Simulation summary

At the r²SCAN level, Dy2Ni3Si5 (Ibam) shows an optical dielectric constant (real part, 633 nm) of 3.8 and an Im(ε) at 633 nm of 18.
At the r²SCAN level, AgAlBaMg (R3m, No. 160) shows an optical dielectric constant (real part, 633 nm) of -6.1 and an Im(ε) at 633 nm of 9.3.
At the r²SCAN level, BaHfAu2Ga2 (P-6m2) shows an optical dielectric constant (real part, 633 nm) of 3.6 and an Im(ε) at 633 nm of 16.
According to r²SCAN, YPdCuSn2 (I-4m2) has an optical dielectric constant (real part, 633 nm) of -2.0 and an Im(ε) at 633 nm of 13.
According to r²SCAN, V3Mo3Si2 (Pmm2) has an optical dielectric constant (real part, 633 nm) of 5.0 and an Im(ε) at 633 nm of 38.
At the r²SCAN level, Ir5Zn2GaB2 (P4/mbm) shows an optical dielectric constant (real part, 633 nm) of 1.0 and an Im(ε) at 633 nm of 15.
According to r²SCAN, antiferrodistortive EuO₃Ti has an optical dielectric constant (real part, 633 nm) of 2.6 and an Im(ε) at 633 nm of 1.4.
At the r²SCAN level, MgV2Rh9 (P4/mmm) shows an optical dielectric constant (real part, 633 nm) of -21 and an Im(ε) at 633 nm of 55.